Computed values

compound	symmetry	case	functional	remark	electron effective mass [m_0]
elpasolite cesium sodium scandium chloride	-	+2% biaxial strain in (001), no Poisson relaxation	mBEEF	doubtful: the result may have an error that comes from the set-up or the analysis	4.41
CsSrNbSe4	#11	-	r²SCAN+rVV10	-	1.40
CoGaWO6	#102	-	r²SCAN+U	-	1.30
CuNbO3	#12	-	DFT-PBEsol	doubtful	1.86